Calculated properties

Zr2ON2 in P1, no. 1 was studied in DFT (r2SCAN), where its n-type DOS effective mass equals 0.74 mₑ, its conduction-band effective DOS at 300 K equals 1.6e+19 cm^-3, its E_CB2 − E_CB1 equals 0.62 eV, its valence-band hole effective mass equals 1.7 mₑ, its hole DOS effective mass equals 3.1 mₑ and its valence-band effective DOS at 300 K equals 1.3e+20 cm^-3.
a (001)-oriented TiO(SO4)·H2O surface in P212121, no. 19 (O termination above OH) was studied in DFT (r2SCAN), where its average surface stress (f_xx + f_yy)/2 (positive in tension) equals 0.8 N/m.
TiNi5Ge in P4/mmm was studied in DFT (r2SCAN), where its resistivity × MFP, worst axis equals 34.4 ×10⁻¹⁶ Ω m².
SrTa2N4 in Cmcm, no. 63 was studied in r2SCAN shifted to the HSE06 gap, where its refractive index n along [100] at λ = 589 nm equals 3.96, its b-axis refractive index at 589 nm equals 3.00 and its refractive index along the c axis at 589 nm equals 3.40.
Within hybrid DFT (HSE06), a Cl-for-S substitution (Cl_S) in NbS3-I in P-1, no. 2 (2i position, fractional coordinates 0.04, 0.13, 0.84) is found to have a (1+/1−) thermodynamic transition level above the valence band edge of 0.46 eV and a (1+/1−) thermodynamic transition level below the conduction band edge of 0.63 eV.
Within r2SCAN+rVV10 with HSE06 band edges, hexagonal MoS2(0001) on top of tetragonal Ca4As2O(001) is found to have a VBO (MoS2 relative to Ca4As2O) of -0.79 eV and a CBO (MoS2 relative to Ca4As2O) of -1.21 eV.
Within r2SCAN+rVV10, Ba7AuSb2O2 in I4/mmm is found to have a 5p orbital population per Ba atom (occupied states) of 5.9, a centre of gravity of the occupied Ba 5p states with respect to the Fermi energy of -14.39 eV, a 5d orbital population per Au atom (occupied states) of 9.8, a centre of gravity of the occupied Au 5d states with respect to the Fermi energy of -4.00 eV, a 5s orbital population per Sb atom (occupied states) of 1.8 and a centre of gravity of the occupied Sb 5s states with respect to the Fermi energy of -8.86 eV.
Within DFT (r2SCAN), SrCaPd2P2 in P-3m1, no. 164 is found to have a 4d orbital population per Pd atom (occupied states) of 9.4, a centre of gravity of the occupied Pd 4d states with respect to the Fermi energy of -3.17 eV, a 3p orbital population per P atom (occupied states) of 4.3 and a centre of gravity of the occupied P 3p states with respect to the Fermi energy of -2.75 eV.
Within r2SCAN+U, BaAgFeF7 in Cc, no. 9 is found to have a C46 of 4.6 GPa.
Within r2SCAN+rVV10, Fm-3m HfO2(111) on P-1 In4Sn3O12(01-1) is found to have a work of separation (WoS) of 2.45 J/m^2, a shortest nearest-neighbour distance across the interface of 2.04 Å and a dipole-induced potential shift at the interface of 0.128 eV.
Sr6MgSi2 in Immm, no. 71 was studied in DFT (r2SCAN), where its electron population outside the atomic regions per formula unit equals 0.67.
Within r2SCAN+rVV10, CsTlPdBr4 in Pmmm, no. 47 is found to have an electron effective mass m_e* along the b direction of 0.55 mₑ, an electron effective mass along c of 0.83 mₑ and a m_e*[100] of 8.1 mₑ.
cubic CaTe(100) covered by bct In(110) was studied in r2SCAN+rVV10 (remark: this method failed a lab check: work of separation), where its work of separation (WoS) equals 0.447 J/m^2.
Ba8Cu3Au3Zn2 in Fmm2, no. 42 (Fmm2-ordered, unlike-pair fraction 100%) was studied in PET-OMat-S (machine-learned potential), where its ΔH_f equals -0.33 eV per atom.
Fr2MgZn3F12 in R-3m, no. 166 was studied in DFT (r2SCAN), where its Fermi-level density of states g(E_F) in the presence of SOC equals 0.28 per eV per atom.
Within DFT (r2SCAN), V3NiP4 in Pm, no. 6 is found to have a Curie–Weiss temperature of -156 K.